First-principles data

AuAg2Cl3 (P-3m1) by SevenNet-l3i5 (machine-learned potential) → conventional cell volume 132.2 Å³, number of formula units Z 1